Simulation summary

monoclinic Pt₂Pd₂Ni₅ in #12 by N12 → density of states within about 0.2 eV of the Fermi level 1.588 states/eV per atom, spin polarisation near the Fermi level -63.44 %, largest spin moment on one atom 0.690 μB
ScRuNiSi2 in I-4m2, (100) surface, 5.8 Å film by optPBE-vdW → density of states within about 0.2 eV of the Fermi level 0.611 states/eV per atom